Calculated properties

| crystal | symmetry | functional | result |
|---|---|---|---|
| SnSbBS<sub>4</sub> | P2<sub>1</sub> | r2SCAN+rVV10 | 50 K vibrational entropy 35.0 J/(mol K); 100 K vibrational entropy 85.4 J/(mol K); 200 K vibrational entropy 163.8 J/(mol K); 298 K vibrational entropy 219.8 J/(mol K); 600 K vibrational entropy 330.4 J/(mol K); 1000 K vibrational entropy 416.5 J/(mol K) |
| In<sub>2</sub>TiO<sub>5</sub> (indium titanate) | Cmcm | DFT-r2SCAN | C<sub>v</sub>(50 K) 24.0 J/(mol K); C<sub>v</sub>(100 K) 66.4 J/(mol K); C<sub>v</sub>(200 K) 124.8 J/(mol K); C<sub>v</sub>(298 K) 155.2 J/(mol K); C<sub>v</sub>(600 K) 185.6 J/(mol K); C<sub>v</sub>(1000 K) 194.4 J/(mol K) |